Compound & Space group & System & Theory & Remark & Result \\
\hline
Ti5CrN6 & C2/m & - & GGA-PBEsol & not the ground state & electronic density of states near the Fermi level (within about 0.4 eV) 0.498 states/eV per atom; spin polarization ratio near the Fermi energy 14.45 %; polycrystalline shear modulus in the Voigt-Reuss-Hill approximation 185.3 GPa; VRH-averaged elastic modulus E 457.7 GPa; maximum site-projected spin moment 1.770 Bohr magnetons; isotropic Poisson ratio (VRH) 0.235 \\
Al0.5625Ga0.4375As0.1875P0.8125/In0.1875Al0.375Ga0.4375P on GaAs(001) & - & - & HSE06 + SOC & - & conduction band discontinuity ΔEc (positive if higher in In0.1875Al0.375Ga0.4375P) 0.109 eV; valence band discontinuity ΔEv (positive if higher in Al0.5625Ga0.4375As0.1875P0.8125) 0.037 eV; calculated energy gap of Al0.5625Ga0.4375As0.1875P0.8125 1.825 eV; calculated energy gap of In0.1875Al0.375Ga0.4375P 1.971 eV \\
uranyl dichloride & Pnma & S substitutional on Cl (S(Cl)), in equilibrium with the host's decomposition products & r2SCAN with HSE06 band edges & - & formation energy with the Fermi level at midgap 2.42 eV \\
Cu7Au3Al4 & C2/m & - & r²SCAN & - & λ_dip (reflectance) 540 nm; reflectivity at the dip 48 % \\